Q: What does PBEsol+DMFT at 600 K with a fixed double counting give for RhCo2 (space group P-3m1) (double counting: fixed, kelvin: 600)?
A: The DMFT magnetic-ion character of the band-edge states (lesser of the two edge values, 0 if there is no gap or a broad band defines it) is 0.00 %.

Q: What does DFT-r2SCAN give for Ga2InZnSr (space group Imm2)?
A: The compression modulus is 55 GPa.

Q: What does DFT-HSE06 give for the (101) surface of Mg3Au2In (space group P4/mmm) (6.3 Å film)?
A: The E_vac − EF is 3.9 eV.

Q: What does DFT-r2SCAN give for Sn2TiO6 (space group P4_2/mnm)?
A: The E above hull is 33 meV per atom, the cohesive energy is 5.46 eV atom⁻¹, the D_calc is 6.10 g/cm3 and the formation energy per atom including spin-orbit coupling is -2.317 eV atom⁻¹.

Task: estimate the DFT-r2SCAN result for ordered Mg0.5Cd0.5S(113) (space group P-4m2).
Answer: surface energy γ 0.7 J/m^2

Q: What does PBE0 give for Sc-site Si (Si_Sc) in C-type Sc2O3?
A: The trap level Et − Ev (+/−) is 5.47 eV.

Task: estimate the r2SCAN+rVV10 result for PdRb2Te2 (space group Immm).
Answer: Te 5p orbital occupancy per atom 4.8 and Te 5p-band center vs. VBM (occupied states) -1.94 eV

Q: What does DFT-HSE06 give for Cr2O (space group Pbcn)?
A: The electronic density of states near the Fermi level (within about 0.4 eV) is 0.343 states/eV per atom.